{"formula": "orthorhombic CoHfP", "sg": "Pnma", "case": "holes", "xc": "HSE06 + SOC", "Seebeck coefficient at 300 K and a carrier concentration of 1e+18 cm⁻³ [uV/K]": -27, "Seebeck coefficient at 300 K and a carrier concentration of 1e+19 cm⁻³ [uV/K]": -26, "Seebeck coefficient at 300 K and a carrier concentration of 1e+20 cm⁻³ [uV/K]": -9, "Seebeck coefficient at 300 K and a carrier concentration of 1e+21 cm⁻³ [uV/K]": 64}
{"formula": "Ag2MgGeS4", "sg": "Pmn21", "case": "holes", "xc": "r²SCAN + SOC", "Seebeck coefficient at 300 K and a carrier concentration of 1e+18 cm⁻³ [uV/K]": 573, "Seebeck coefficient at 300 K and a carrier concentration of 1e+19 cm⁻³ [uV/K]": 376, "Seebeck coefficient at 300 K and a carrier concentration of 1e+20 cm⁻³ [uV/K]": 196, "Seebeck coefficient at 300 K and a carrier concentration of 1e+21 cm⁻³ [uV/K]": 72}
{"formula": "orthorhombic Rb2Se2Te", "sg": "Cmc2_1", "case": "CB electrons", "xc": "HSE06 + SOC", "Seebeck coefficient at 300 K and a carrier concentration of 1e+18 cm⁻³ [uV/K]": -508, "Seebeck coefficient at 300 K and a carrier concentration of 1e+19 cm⁻³ [uV/K]": -311, "Seebeck coefficient at 300 K and a carrier concentration of 1e+20 cm⁻³ [uV/K]": -124, "Seebeck coefficient at 300 K and a carrier concentration of 1e+21 cm⁻³ [uV/K]": -19}
{"formula": "rhombohedral calcium cyanate", "sg": "R3c", "case": "holes", "xc": "r²SCAN + SOC", "Seebeck coefficient at 300 K and a carrier concentration of 1e+18 cm⁻³ [uV/K]": 768, "Seebeck coefficient at 300 K and a carrier concentration of 1e+19 cm⁻³ [uV/K]": 569, "Seebeck coefficient at 300 K and a carrier concentration of 1e+20 cm⁻³ [uV/K]": 371, "Seebeck coefficient at 300 K and a carrier concentration of 1e+21 cm⁻³ [uV/K]": 172}
{"formula": "cubic perovskite CsCdF3", "sg": "Pm-3m", "case": "holes", "xc": "r²SCAN + SOC", "Seebeck coefficient at 300 K and a carrier concentration of 1e+18 cm⁻³ [uV/K]": 700, "Seebeck coefficient at 300 K and a carrier concentration of 1e+19 cm⁻³ [uV/K]": 502, "Seebeck coefficient at 300 K and a carrier concentration of 1e+20 cm⁻³ [uV/K]": 303, "Seebeck coefficient at 300 K and a carrier concentration of 1e+21 cm⁻³ [uV/K]": 109}
{"formula": "trigonal INaNiO6", "sg": "P312", "case": "CB electrons", "xc": "HSE06 + SOC", "Seebeck coefficient at 300 K and a carrier concentration of 1e+18 cm⁻³ [uV/K]": -696, "Seebeck coefficient at 300 K and a carrier concentration of 1e+19 cm⁻³ [uV/K]": -498, "Seebeck coefficient at 300 K and a carrier concentration of 1e+20 cm⁻³ [uV/K]": -303, "Seebeck coefficient at 300 K and a carrier concentration of 1e+21 cm⁻³ [uV/K]": -129}
{"formula": "orthorhombic B2CaLi4O6", "sg": "Pnnm", "case": "CB electrons", "xc": "HSE06 + SOC", "Seebeck coefficient at 300 K and a carrier concentration of 1e+18 cm⁻³ [uV/K]": -437, "Seebeck coefficient at 300 K and a carrier concentration of 1e+19 cm⁻³ [uV/K]": -244, "Seebeck coefficient at 300 K and a carrier concentration of 1e+20 cm⁻³ [uV/K]": -86}
{"formula": "tetragonal iron trialuminide", "sg": "P4_2/mnm", "case": "holes", "xc": "r²SCAN + SOC", "remark": "The undoped crystal's own electrons and holes change the coefficient by 10 μV/K or more up to 10¹⁸ per cm³ at 300 K, up to 10¹⁹ at 600 K and up to 10²⁰ at 900 K, and the second set's often at heavier doping and lower temperature too. Those values hang on the gap, and on giving electrons and holes the same relaxation time. HSE06 gives these bands a gap of 0.65 eV", "Seebeck coefficient at 300 K and a carrier concentration of 1e+18 cm⁻³ [uV/K]": 469, "Seebeck coefficient at 300 K and a carrier concentration of 1e+19 cm⁻³ [uV/K]": 304, "Seebeck coefficient at 300 K and a carrier concentration of 1e+20 cm⁻³ [uV/K]": 126, "Seebeck coefficient at 300 K and a carrier concentration of 1e+21 cm⁻³ [uV/K]": 32}
{"formula": "La(SeO3)F", "sg": "P21/m", "case": "holes", "xc": "r²SCAN + SOC", "Seebeck coefficient at 300 K and a carrier concentration of 1e+18 cm⁻³ [uV/K]": 641, "Seebeck coefficient at 300 K and a carrier concentration of 1e+19 cm⁻³ [uV/K]": 443, "Seebeck coefficient at 300 K and a carrier concentration of 1e+20 cm⁻³ [uV/K]": 249, "Seebeck coefficient at 300 K and a carrier concentration of 1e+21 cm⁻³ [uV/K]": 91}
{"formula": "orthorhombic gallium(III) arsenate", "sg": "C222_1", "case": "holes", "xc": "r²SCAN + SOC", "remark": "The holes are so heavy that they may hop rather than move in bands, which the calculation assumes", "Seebeck coefficient at 300 K and a carrier concentration of 1e+18 cm⁻³ [uV/K]": 747, "Seebeck coefficient at 300 K and a carrier concentration of 1e+19 cm⁻³ [uV/K]": 549, "Seebeck coefficient at 300 K and a carrier concentration of 1e+20 cm⁻³ [uV/K]": 355, "Seebeck coefficient at 300 K and a carrier concentration of 1e+21 cm⁻³ [uV/K]": 181}
{"formula": "orthorhombic CdHg2S3", "sg": "Cmc2_1", "case": "CB electrons", "xc": "HSE06 + SOC", "Seebeck coefficient at 300 K and a carrier concentration of 1e+18 cm⁻³ [uV/K]": -208, "Seebeck coefficient at 300 K and a carrier concentration of 1e+19 cm⁻³ [uV/K]": -69}
{"formula": "YB2C2", "sg": "P4/mbm", "case": "holes", "xc": "r²SCAN + SOC", "remark": "The undoped crystal's own electrons and holes change the coefficient by 10 μV/K or more up to 10²¹ per cm³ at 300 K, up to 10²¹ at 600 K and up to 10²¹ at 900 K, and the second set's often at heavier doping and lower temperature too. Those values, of which some even have their sign reversed, hang on the overlap, and on giving electrons and holes the same relaxation time. r2SCAN can close a real gap. HSE06 gives these bands no gap", "Seebeck coefficient at 300 K and a carrier concentration of 1e+18 cm⁻³ [uV/K]": -5, "Seebeck coefficient at 300 K and a carrier concentration of 1e+19 cm⁻³ [uV/K]": -5, "Seebeck coefficient at 300 K and a carrier concentration of 1e+20 cm⁻³ [uV/K]": -5, "Seebeck coefficient at 300 K and a carrier concentration of 1e+21 cm⁻³ [uV/K]": -6}
{"formula": "trigonal AgAsO6Te", "sg": "P-31c", "case": "CB electrons", "xc": "r²SCAN + SOC", "remark": "The undoped crystal's own electrons and holes change the coefficient by 10 μV/K or more up to 10¹⁸ per cm³ at 900 K, and the second set's often at heavier doping and lower temperature too. Those values hang on the gap, and on giving electrons and holes the same relaxation time. r2SCAN usually makes a gap too narrow. HSE06 gives these bands a gap of 2.06 eV", "Seebeck coefficient at 300 K and a carrier concentration of 1e+18 cm⁻³ [uV/K]": -363, "Seebeck coefficient at 300 K and a carrier concentration of 1e+19 cm⁻³ [uV/K]": -177, "Seebeck coefficient at 300 K and a carrier concentration of 1e+20 cm⁻³ [uV/K]": -51}
{"formula": "monoclinic La2N2Se", "sg": "C2/c", "case": "holes", "xc": "r²SCAN + SOC", "remark": "The undoped crystal's own electrons and holes change the coefficient by 10 μV/K or more up to 10¹⁹ per cm³ at 900 K, and the second set's often at heavier doping and lower temperature too. Those values hang on the gap, and on giving electrons and holes the same relaxation time. r2SCAN usually makes a gap too narrow. HSE06 gives these bands a gap of 1.28 eV", "Seebeck coefficient at 300 K and a carrier concentration of 1e+18 cm⁻³ [uV/K]": 616, "Seebeck coefficient at 300 K and a carrier concentration of 1e+19 cm⁻³ [uV/K]": 418, "Seebeck coefficient at 300 K and a carrier concentration of 1e+20 cm⁻³ [uV/K]": 226, "Seebeck coefficient at 300 K and a carrier concentration of 1e+21 cm⁻³ [uV/K]": 59}
{"formula": "monoclinic potassium chloroaurate", "sg": "P2_1/c", "case": "holes", "xc": "HSE06 + SOC", "Seebeck coefficient at 300 K and a carrier concentration of 1e+18 cm⁻³ [uV/K]": 666, "Seebeck coefficient at 300 K and a carrier concentration of 1e+19 cm⁻³ [uV/K]": 467, "Seebeck coefficient at 300 K and a carrier concentration of 1e+20 cm⁻³ [uV/K]": 271, "Seebeck coefficient at 300 K and a carrier concentration of 1e+21 cm⁻³ [uV/K]": 82}
{"formula": "monoclinic STeZn2", "sg": "Cm", "case": "holes", "xc": "r²SCAN + SOC", "Seebeck coefficient at 300 K and a carrier concentration of 1e+18 cm⁻³ [uV/K]": 470, "Seebeck coefficient at 300 K and a carrier concentration of 1e+19 cm⁻³ [uV/K]": 281, "Seebeck coefficient at 300 K and a carrier concentration of 1e+20 cm⁻³ [uV/K]": 135, "Seebeck coefficient at 300 K and a carrier concentration of 1e+21 cm⁻³ [uV/K]": 24}